Compound  Space group  Case  Method  Remark  Result
Mg3CdS4  Pmn21  temperature: 300  r2SCAN meta-GGA  -  lattice thermal conductivity along the c axis at room temperature (BTE, r2SCAN) 9.47 W/(m K)
monoclinic TlCr3O8  C2/m, no. 12  -  r²SCAN+U  -  electron effective mass along [010] 2.2 m₀; effective mass of electrons at an angle of 15° to the crystallographic a axis 7.9 m₀; electron effective mass at 15° from the normal to the ab plane 12 m₀
Y2VBiO8  I-4m2  -  r2SCAN meta-GGA  -  formation energy per atom -2.6 eV atom⁻¹
cubic TaIrCu4  F-43m, no. 216  substitutional zinc impurity at the copper site (ZnCu), 1 out of 16  DFT (PBEsol)  -  density of states within about 0.4 eV of the Fermi energy 0.368 states/eV per atom
ZrRh3(111) (Pm-3m)/Au(111) (Fm-3m) interface  -  -  r²SCAN+rVV10  -  work of separation (WoS) 3.60 J/m²; closest atomic contact across the interface 2.82 Å; work function difference (ZrRh3 minus Au) -0.748 eV
CsSr2PuO5  Immm  -  r2SCAN meta-GGA  -  shortest Pu–O distance 2.12 Å; shortest Sr–O distance 2.44 Å; shortest Cs–O distance 3.23 Å
CsWCl6  C2/c  -  r²SCAN+U+rVV10  -  energy separation to the next valence band of the same spin 0.88 eV
trigonal VW3Se7Te  P3m1, no. 156  -  r²SCAN+D3(BJ)  -  mean atomic volume 21 A^3/atom
trigonal LaInGa  P3m1, no. 156  -  r2SCAN meta-GGA  -  CIELAB lightness 74; a* (CIELAB colour) -1; CIELAB yellow-blue coordinate b* -1; chroma C* 1
amorphous Ge24Ag9Te67  -  -  r²SCAN+rVV10  a learned potential made the glass  mass density (ρ) 5.88 g cm⁻³
monoclinic CuNbTe2  P21/m, no. 11  -  r2SCAN meta-GGA  -  bare plasma frequency ω_pl 2.01 eV; Fermi-surface rms average of v_F 3.21 ×10⁵ m/s; product of resistivity and mean free path 41.4 ×10⁻¹⁶ Ω m²; smallest intraband plasma frequency 1.40 eV; maximum Drude plasma frequency 2.45 eV; figure of merit ρλ along the optimal transport axis 28.3 ×10⁻¹⁶ Ω m²
Ca3Ta3NbN8  R-3m  -  r2SCAN meta-GGA  -  formation energy per atom -1.4 eV atom⁻¹
Pu3SnH  Pm-3m  -  r2SCAN meta-GGA  -  imaginary part of the dielectric constant due to interband transitions at 3 eV 13; imaginary part of the dielectric constant due to interband transitions at 5 eV 8.1
γ-Li2BeSiO4  -  holes  HSE06 + spin-orbit coupling  -  Seebeck coefficient (1e+18 cm⁻³ doping, 600 K) 756 μV/K; Seebeck coefficient (1e+19 cm⁻³ doping, 600 K) 558 μV/K; Seebeck coefficient (1e+20 cm⁻³ doping, 600 K) 364 μV/K; Seebeck coefficient (1e+21 cm⁻³ doping, 600 K) 197 μV/K
K2SrGeCl6  R3  -  r²SCAN+rVV10  -  principal component of the electric field gradient at the strontium site 1.31 ×10²¹ V/m²; Sr quadrupolar asymmetry parameter η_Q 0.00; magnitude of the Sr quadrupole coupling constant 9.66 MHz; highest Sr NQR frequency 1.61 MHz; principal component of the electric field gradient at the germanium site 0.21 ×10²¹ V/m²; Ge quadrupolar asymmetry parameter η_Q 0.00
Ti4CuZn3  P4/mmm  -  r2SCAN meta-GGA  -  principal component of the electric field gradient at the titanium site 1.96 ×10²¹ V/m²; Ti quadrupolar asymmetry parameter η_Q 0.30; magnitude of the Ti quadrupole coupling constant 11.7 MHz; highest Ti NQR frequency 2.49 MHz; principal component of the electric field gradient at the copper site -3.39 ×10²¹ V/m²; Cu quadrupolar asymmetry parameter η_Q 0.00
La2YRh9  R-3m  -  r2SCAN meta-GGA  -  optical dielectric constant (real part, 633 nm) -8.0; dielectric loss factor ε″ at 633 nm wavelength 29
cubic La21Fe8Sn7C12  Fm-3m, no. 225  -  r2SCAN meta-GGA  -  bulk modulus B_0 63 GPa
monoclinic Ag5Cu3  P2/m, no. 10  +1.6% biaxial strain in (001), no Poisson relaxation  DFT (PBEsol)  -  density of states within about 0.2 eV of the Fermi energy 0.317 states/eV per atom; E(ε) − E(0) 6.466 meV atom⁻¹; half-trace of the in-plane stress tensor (compression negative) 4.226 GPa
orthorhombic Mn3ScO6  Ibca, no. 73  -  r2SCAN meta-GGA  the magnetic order is undecided  maximum local magnetic moment 3.22 Bohr magnetons; net magnetization 0.00 T; energetic preference for ferromagnetism over the lowest-lying alternative ordering -16 meV per magnetic atom
trigonal Hg2Nb8N7  P-3m1, no. 164  -  r2SCAN meta-GGA  -  calculated density 9.89 g cm⁻³; decomposition energy (negative if stable) 105 meV atom⁻¹; cohesive energy E_c 6.06 eV atom⁻¹; total DOS at the Fermi energy 0.36 per eV per atom
Ba8Rh3S  R-3m  -  r²SCAN+rVV10  -  11 component of the elastic stiffness tensor in Voigt notation 34.3 GPa; 12 component of the elastic stiffness tensor in Voigt notation 12.7 GPa; 13 component of the elastic stiffness tensor in Voigt notation 7.2 GPa; 33 component of the elastic stiffness tensor in Voigt notation 13.3 GPa; 44 component of the elastic stiffness tensor in Voigt notation 4.1 GPa; 14 component of the elastic stiffness tensor in Voigt notation 1.4 GPa
CaAu2ZnAl  I-4m2  -  r2SCAN meta-GGA  -  magnitude of the Zn quadrupole coupling constant 0.239 MHz; highest Zn NQR frequency 0.072 MHz; principal component of the electric field gradient at the aluminum site -1.01 ×10²¹ V/m²; Al quadrupolar asymmetry parameter η_Q 0.00; magnitude of the Al quadrupole coupling constant 3.59 MHz; highest Al NQR frequency 1.08 MHz
orthorhombic La3TaO7  Cmmm, no. 65  holes  HSE06 + spin-orbit coupling  -  peak relaxation-time-normalized power factor at room temperature 24 ×10¹⁰ W/(m K² s); peak relaxation-time-normalized power factor at 600 K 40 ×10¹⁰ W/(m K² s); peak relaxation-time-normalized power factor at 900 K 44 ×10¹⁰ W/(m K² s)
orthorhombic K2BaCeBr8  Pmmm, no. 47  -  r²SCAN+rVV10  -  electron effective mass m* 18.00 m₀
orthorhombic TiSnGe2O8  Imm2, no. 44  -  HSEsol  -  theoretical min. direct gap 3.394 eV
TaNb2B6  R-3m  -  rev-vdW-DF2  -  formation energy per atom -0.7 eV atom⁻¹
tetragonal AgHg2InSe4  I-42m, no. 121  -  r2SCAN meta-GGA  -  mean atomic volume 29 A^3/atom
YPd15Sb4  P4/mmm  -  r2SCAN meta-GGA  -  electronic density of states N(E_F) with SO coupling 0.52 per eV per atom
monoclinic Ba10Gd2Y3Cu15O35  P2/m, no. 10  -  r2SCAN meta-GGA  -  magnetization M 0.0 μB/atom
interface of In0.5625Ga0.4375As0.5Sb0.5 with AlAs1−xSbx (x = 0.9375), coherently strained to (001)-oriented GaSb  -  -  HSE06 + spin-orbit coupling  -  electron barrier from In0.5625Ga0.4375As0.5Sb0.5 into AlAs0.0625Sb0.9375 0.998 eV; hole barrier from In0.5625Ga0.4375As0.5Sb0.5 into AlAs0.0625Sb0.9375 0.210 eV; theoretical energy gap of In0.5625Ga0.4375As0.5Sb0.5 0.293 eV; theoretical energy gap of AlAs0.0625Sb0.9375 1.502 eV
Ti6C  R-3  -  r2SCAN meta-GGA  -  magnetization M 0.0 μB/atom